DFT results

Compound; Space group; Theory; net magnetic moment μ [μ_B/atom]
ZrPt₂Sn₃; P4̄m2, No. 115; r²SCAN+rVV10; 0.00